DFT results

## monoclinic O4 Pt1 U1 (C2/m), temperature: 600, doping: 20
r²SCAN results
two-signed Seebeck coefficient at 600 K: -459 μV/K
ratio of the best axis's power factor to that of a mix of grains, with holes: 1.91